First-principles data

1. C6H10BrNPbS2 [No. 2]: PET-OMAD-S+D3(BJ) (machine-learned potential) wavenumber of the lowest-lying optical phonon at the Brillouin zone centre (negative if imaginary) 27.31 cm⁻¹
2. CaMg6Zn6 [P6/mmm], (10-11) surface, 8.4 Å film: GAM work function 3.7 eV